First-principles data

## Li2CeSbS4 [Imma]
r²SCAN shifted to the HSE06 gap results
refractive index at 589 nm (along a): 2.67
refractive index at 589 nm (along b): 2.64
refractive index at 589 nm (along c): 2.62

## C12H14Cl2O5S [P-1]
r²SCAN+rVV10 results
energy above hull: 225 meV/atom
cohesive energy: 4.64 eV/atom
density: 1.63 g/cm³

## Ti2Mn2Ru [R-3m]
r²SCAN+rVV10 results
remark: doubtful
calculated band gap: 0.00 eV

## Zr2NiGe [P2_1/m]
r2SCAN meta-GGA results
bulk modulus: 140 GPa

## Al2RhBr8 [C2/m]
r²SCAN+rVV10 results
mean Bader basin volume (Al): 5.4 Å³
mean Bader basin volume (Rh): 16.7 Å³
mean Bader basin volume (Br): 37.4 Å³

## SrPdRhO6 [P312]
r2SCAN meta-GGA results
mean electron mass: 16.00 m_e

## C14H18N12O8Zn [P-1]
r²SCAN + SOC results
valence spin splitting: 0.00 meV
valence spin splitting coefficient α: 0.00 eV Å
conduction spin splitting: 0.00 meV
conduction spin splitting coefficient α: 0.00 eV Å

## MgIn3 [Pm-3m]
r2SCAN meta-GGA results
states at the Fermi level: 0.32 per eV per atom